DFT results

At the AMSET (on r2SCAN's bands) level, cubic ordered CdTe0.25Se0.75 (P-43m) shows a mobility of electrons in the photodiode of 567.9 cm²/(V s) and a mobility of holes in the photodiode of 29.5 cm²/(V s).